Within HSE06 with spin–orbit coupling, holes in NaScSi2O6 (C2/c) is found to have a S at carrier concentration 1e+18 cm⁻³ and T = 900 K of 801 μV/K, a S at carrier concentration 1e+19 cm⁻³ and T = 900 K of 603 μV/K, a S at carrier concentration 1e+20 cm⁻³ and T = 900 K of 406 μV/K and a S at carrier concentration 1e+21 cm⁻³ and T = 900 K of 220 μV/K.
KAuBr2 (potassium gold bromide) (P63/mmc, #194) was studied in PET-MAD-S 1.6 (machine-learned potential), where its elastic tensor component C11 equals 10.93 GPa, its elastic tensor component C12 equals 7.07 GPa, its elastic tensor component C13 equals 11.22 GPa, its elastic tensor component C33 equals 30.41 GPa and its elastic tensor component C44 equals -0.53 GPa.
C14H20N6NiS4 (P-1, #2) was studied in r²SCAN+rVV10, where its effective hole mass along a direction 2° from the a axis equals 6.2 m0.
Within r²SCAN+rVV10, the I4/mmm Y2BiO2(101)/Pmmm KAuO2(011) interface is found to have a shortest interfacial contact distance of 2.13 Å and an interface dipole barrier of -1.02 eV.
Electrons in monoclinic NaSbS2 (C2/c) was studied in HSE06 with spin–orbit coupling, where its (PF/τ)_max (300 K) equals 21 ×10¹⁰ W/(m K² s), its (PF/τ)_max (600 K) equals 58 ×10¹⁰ W/(m K² s) and its (PF/τ)_max (900 K) equals 93 ×10¹⁰ W/(m K² s).
Within r2SCAN, KBa3NbO6 (potassium barium niobium oxide) (R-3c, #167) is found to have an average phonon frequency of the K atoms of 174 cm⁻¹, an average phonon frequency of the Ba atoms of 100 cm⁻¹, an average phonon frequency of the Nb atoms of 241 cm⁻¹ and an average phonon frequency of the O atoms of 347 cm⁻¹.
CaNiIrSi2 (I-4m2) was studied in r2SCAN, where its magnitude of the Ni spin magnetic moment with spin-orbit coupling equals 0.28 μB.
InGaTeO6 (P-31c, #163) was studied in r2SCAN, where its rms vibrational amplitude of indium along a single axis at T = 0 K equals 0.032 Å, its rms vibrational amplitude of gallium along a single axis at T = 0 K equals 0.036 Å, its rms vibrational amplitude of tellurium along a single axis at T = 0 K equals 0.027 Å and its rms vibrational amplitude of oxygen along a single axis at T = 0 K equals 0.052 Å.
BaSr2Si3O9 (P-1, #2) (temperature: 300 K) was studied in r2SCAN, where its cubic anharmonic force as a percentage of the harmonic force at classical thermal displacements equals 14, its percentage share of four-phonon interactions in the scattering of heat-conducting phonons equals 11 and its 100 × κC/(κP + κC) equals 21.
Ni16Ti7SnO32 (nickel titanium tin oxide) (P-43m, #215) was studied in HSE06, where its calculated band gap equals 4.0 eV.
Within r2SCAN, RbZnBe3F9 (rubidium zinc beryllium fluoride) (P-6c2, #188) is found to have an average phonon frequency of the Rb atoms of 77 cm⁻¹, an average phonon frequency of the Zn atoms of 191 cm⁻¹, an average phonon frequency of the Be atoms of 710 cm⁻¹ and an average phonon frequency of the F atoms of 314 cm⁻¹.
Hf(0001) on HfO2(101) (tetragonal zirconia structure) was studied in r²SCAN+rVV10 with HSE06 band edges, where its electron injection barrier equals 1.38 eV. Experiment gives Hf on HfO2 a Schottky barrier for electrons of 2.15 eV (passive or anodic film on its parent metal, in electrolyte, internal photoemission).
Within HSE06 on a learned potential's paths, Cu migration by the interstitial mechanism in delafossite CuInO2 (R-3m) (charge: 1, path: the easiest) is found to have an activation barrier for hopping of 0.17 eV.
Within r2SCAN, the Cr-Fe-Ni compound Cr3FeNi12 (P4/mmm, #123) is found to have a formation energy per atom of 0.0 eV atom⁻¹.
Within r2SCAN, the Ca-Pd-Pt compound Ca2Pd5Pt5 (Pmmm, #47) is found to have a ρλ product along the least favorable axis of 17.8 ×10⁻¹⁶ Ω m².
The (10-14) facet of CaGa2As2O7 (R32, #155) (top layer O, then Ga, O and O) was studied in r2SCAN, where its occupied surface-state level above the bulk VBM equals 0.47 eV, its energy of the lowest unoccupied surface state below the CBM equals 0.65 eV and its direction-averaged surface stress (tensile positive) equals -0.4 N/m.